When Cd3S2Se in P-3m1 is calculated with MACE-MPA-0 (machine-learned potential), the unit cell volume (6 atoms) is 130.8 Å³.
We ran PBEsol on Ba3HfGeO7 in I4mm and found that its unit cell volume (Z = 2) is 353.0 Å³ and its volume per atom is 14.71 Å³.
We ran WC on Ga5As3Sb2 in Imm2 and found that its unit cell volume is 507.7 Å³ and its number of formula units Z is 2.
When ilmenite-type lithium tantalate in R-3 is calculated with PBE, the unit cell volume (hexagonal axes, Z = 6) is 346.9 Å³.
When strontium orthostannate in Cmce is calculated with r2SCAN, the unit cell volume is 418.5 Å³ and the number of atoms in the cell is 28.
When FeB-type zirconium monosilicide is calculated with PBEsol, the unit cell volume is 138.1 Å³ and the number of formula units Z is 4.
When chalcopyrite-type zinc tin antimonide is calculated with r2SCAN+rVV10, the unit cell volume is 497.0 Å³ and the number of atoms in the cell is 16.
We ran PET-OMAD-S (machine-learned potential) on Sr2ZnNP in P2_1/m and found that its unit cell volume is 211.0 Å³ and its number of formula units Z is 2.
When AlPOTeSe2 in P1 is calculated with mBEEF, the unit cell volume is 163.1 Å³, the number of formula units Z is 1 and the volume per atom is 27.18 Å³.
We ran r2SCAN on Be2BO2(BO3) in Ima2 and found that its unit cell volume (36 atoms) is 302.8 Å³.
We ran r2SCAN on Ta5Ge3 in I4/mcm and found that its unit cell volume is 528.0 Å³ and its number of atoms in the cell is 32.
We ran PET-OMat-S (machine-learned potential) on ZrHfN2 in P4/mmm and found that its unit cell volume is 47.54 Å³, its number of atoms in the cell is 4 and its volume per atom is 11.89 Å³.
We ran PBEsol on PdCuZnAl in P4mm and found that its unit cell volume (4 atoms) is 53.08 Å³ and its volume per atom is 13.27 Å³.
We ran PBEsol on Ge5S4Te in I-4m2 and found that its unit cell volume is 424.7 Å³ and its number of atoms in the cell is 20.
We ran PET-OMat-S (machine-learned potential) on InBPAs in P222_1 and found that its unit cell volume is 155.2 Å³ and its number of atoms in the cell is 8.
When Ti3Mo2 in R-3m is calculated with r2SCAN, the unit cell volume (hexagonal axes, 15 atoms) is 243.0 Å³.
We ran r2SCAN on baddeleyite-type NbNO in P2_1/c and found that its unit cell volume is 128.6 Å³ and its number of atoms in the cell is 12.
We ran r2SCAN+rVV10 on Ra2SrI6 in P-3m1 and found that its unit cell volume is 424.5 Å³ and its number of atoms in the cell is 9.
We ran PET-OMat-S (machine-learned potential) on TiTa2CrN4 in R3m and found that its unit cell volume (hexagonal axes, 24 atoms) is 239.9 Å³ and its volume per atom is 9.996 Å³.
When face-centered cubic titanium is calculated with PET-OMat-S (machine-learned potential), the unit cell volume (4 atoms) is 68.89 Å³.
When Na3NpCl6 in R-3 is calculated with r2SCAN+U, the unit cell volume (hexagonal axes) is 836.1 Å³ and the number of atoms in the cell is 30.
When Rb3Cu2AuCl8 in P-3m1 is calculated with r2SCAN+rVV10, the unit cell volume (Z = 1) is 375.9 Å³ and the volume per atom is 26.85 Å³.
When VNbN2 in P-6m2 is calculated with r2SCAN, the unit cell volume (Z = 1) is 38.94 Å³.
When Cu2GeS4 in I-42m is calculated with r2SCAN, the unit cell volume (14 atoms) is 272.2 Å³.